* Zn2Ga2O5 (space group R3m): r2SCAN computed minimum direct band gap 1.73 eV